CsAu (cesium auride) [#221] by CHGNet 0.3.0 (machine-learned potential) → volume of the conventional unit cell 85.84 Å³, number of atoms in the cell 2
Ta3Ir2NiZnAl2 [Amm2] by DFT-PBEsol → volume of the conventional unit cell 267.4 Å³, number of formula units Z 2
LaCo4Ga [#65] by DFT (r2SCAN) → volume of the conventional unit cell 186.4 Å³, number of atoms in the cell 12, volume per atom 15.53 Å³
SnO2 (tin dioxide) [#181] by LAK → volume of the conventional unit cell 208.6 Å³, number of atoms in the cell 9, volume per atom 23.18 Å³